Simulation summary

Q: What does r²SCAN+rVV10 give for Cs2PtBr4 in P4/mmm?
A: The formation energy relative to the convex hull is 68 meV atom⁻¹, the cohesive energy is 3.26 eV per atom, the theoretical density is 4.59 g cm⁻³ and the SOC-corrected formation energy is -1.301 eV per atom.

Task: estimate the r²SCAN+U+rVV10 result for monoclinic Li2Ni(CO3)2·4H2O in P21/c.
Answer: formation energy relative to the convex hull 33 meV atom⁻¹ and theoretical density 2.39 g cm⁻³

Q: What does r²SCAN+rVV10 give for rhombohedral Fr4HgBi2 in R-3m?
A: The formation energy relative to the convex hull is 0.0 meV atom⁻¹, the theoretical density is 6.21 g cm⁻³ and the SOC-corrected formation energy is -0.499 eV per atom.

Task: estimate the r²SCAN+rVV10 result for tetragonal AuAlSe2 in I-42m.
Answer: formation energy relative to the convex hull 91 meV atom⁻¹, cohesive energy 3.79 eV per atom, theoretical density 6.25 g cm⁻³ and SOC-corrected formation energy -0.543 eV per atom

Task: estimate the r²SCAN+rVV10 result for trigonal LiPbNpBr6 in P-31c.
Answer: formation energy relative to the convex hull 56 meV atom⁻¹, cohesive energy 3.61 eV per atom, theoretical density 5.36 g cm⁻³ and SOC-corrected formation energy -1.489 eV per atom

Task: estimate the r²SCAN+U+rVV10 result for tetragonal Cs2MnBr2Cl4 in I4/mmm.
Answer: formation energy relative to the convex hull 41 meV atom⁻¹ and theoretical density 3.84 g cm⁻³

Q: What does r²SCAN+U give for trigonal Tl3Zn2MnF9 in P-3m1?
A: The formation energy relative to the convex hull is 0.0 meV atom⁻¹, the theoretical density is 7.45 g cm⁻³ and the SOC-corrected formation energy is -2.396 eV per atom.

Task: estimate the r²SCAN+rVV10 result for triclinic C11H12O5S in P-1.
Answer: formation energy relative to the convex hull 195 meV atom⁻¹, cohesive energy 4.87 eV per atom and theoretical density 1.59 g cm⁻³

Q: What does r²SCAN give for trigonal LaAl(PO4)2 in P-3?
A: The formation energy relative to the convex hull is 24 meV atom⁻¹, the cohesive energy is 6.14 eV per atom and the theoretical density is 4.25 g cm⁻³.

Task: estimate the r²SCAN+U result for BaCuO2 in P63/mmc.
Answer: formation energy relative to the convex hull 213 meV atom⁻¹ and theoretical density 4.40 g cm⁻³

Q: What does r²SCAN+rVV10 give for GeBr3Cl in Pmn21?
A: The formation energy relative to the convex hull is 11 meV atom⁻¹, the cohesive energy is 2.74 eV per atom and the theoretical density is 3.52 g cm⁻³.

Task: estimate the r²SCAN+U+rVV10 result for triclinic V(CO3)2 in P-1.
Answer: formation energy relative to the convex hull 68 meV atom⁻¹ and theoretical density 3.13 g cm⁻³

Task: estimate the r²SCAN+rVV10 result for C12H14I2N2O8 in P-1.
Answer: formation energy relative to the convex hull 579 meV atom⁻¹, cohesive energy 4.33 eV per atom, theoretical density 2.30 g cm⁻³ and SOC-corrected formation energy -0.100 eV per atom

Q: What does r²SCAN+U give for triclinic Na2CeNpBr8 in P-1?
A: The formation energy relative to the convex hull is 40 meV atom⁻¹ and the theoretical density is 4.22 g cm⁻³.

Task: estimate the r²SCAN+rVV10 result for triclinic C7H6N6O6 in P-1.
Answer: formation energy relative to the convex hull 537 meV atom⁻¹, cohesive energy 4.70 eV per atom and theoretical density 1.88 g cm⁻³

Q: What does r²SCAN give for rhombohedral KRhSeS in R3m?
A: The formation energy relative to the convex hull is 20 meV atom⁻¹, the cohesive energy is 3.83 eV per atom and the theoretical density is 4.86 g cm⁻³.